According to r2SCAN, SrBiO₂I in Cmcm (temperature: 600 K) has a lattice thermal conductivity of 1.6 W/(m K), an isotopically pure lattice thermal conductivity of 1.6 W/(m K), a lattice thermal conductivity in 100 nm grains of 1.4 W/(m K), a lattice thermal diffusivity of 0.93 mm²/s, an isochoric heat capacity of 1.72 MJ/(m³ K) and a heat capacity weighted anharmonic linewidth percent of frequency of 5.1.

At the r2SCAN level, BaNb2O6 in P-31m shows a bulk over shear modulus of 2.64, a longitudinal sound speed of 5.33 km/s, a transverse sound speed of 2.68 km/s, a mean sound speed of 3.00 km/s, a Debye temperature of 358 K and a minimum lattice thermal conductivity of 0.95 W/(m K).